Computed values

1. orthorhombic BiTaGa₂O₈ [No. 65]: SevenNet-l3i5 (machine-learned potential) lowest optical phonon at the zone centre (negative if imaginary) 68.05 cm⁻¹
2. rhombohedral GaIn₃ScN₅ [No. 160], -2.25% biaxial strain in the (0001) plane, other dimensions held: HSE06 hybrid DFT lowest optical phonon at the zone centre (negative if imaginary) 49.71 cm⁻¹
3. Mg2LaHgP3 [P63/mmc], +2.4% uniaxial strain along [11-20], other dimensions held: DFT (PBEsol) (remark: doubtful: differences from other cells or methods may come from unequal k-meshes, smearings or other settings) lowest optical phonon at the zone centre (negative if imaginary) 19.73 cm⁻¹
4. PbTi2SnO6 [Amm2], +2.4% biaxial strain in the (001) plane: DFT (PBEsol) lowest optical phonon at the zone centre (negative if imaginary) 57.11 cm⁻¹
5. monoclinic POFCl₂ [No. 14]: r²SCAN+D3(BJ) lowest optical phonon at the zone centre (negative if imaginary) 26.38 cm⁻¹
6. orthorhombic AlGa₂In₃Sb₆ [No. 21]: DFT (PBEsol) lowest optical phonon at the zone centre (negative if imaginary) 42.08 cm⁻¹, mean lattice thermal conductivity at 300 K 10.15 W/(m K), mean lattice thermal conductivity at 300 K with a single isotope of each element 10.21 W/(m K)
7. GaGeSbSe4 [R3m]: rVV10 lowest optical phonon at the zone centre (negative if imaginary) 31.08 cm⁻¹
8. RbK4AuAs2 [R-3m]: DFT (PBEsol) lowest optical phonon at the zone centre (negative if imaginary) 43.21 cm⁻¹
9. rhombohedral nickel dioxide [No. 166]: MACE-MPA-0+D3(BJ) (machine-learned potential) lowest optical phonon at the zone centre (negative if imaginary) 438.5 cm⁻¹
10. orthorhombic Pd₂Pt [No. 63]: PET-OMat-S (machine-learned potential) lowest optical phonon at the zone centre (negative if imaginary) 101.1 cm⁻¹
11. tetragonal Ir₂HfB₂ [No. 139]: MACE-MPA-0 (machine-learned potential) lowest optical phonon at the zone centre (negative if imaginary) 94.59 cm⁻¹
12. rhombohedral In₂Al₂PBi₃ [No. 160]: DFT (PBEsol) lowest optical phonon at the zone centre (negative if imaginary) 19.09 cm⁻¹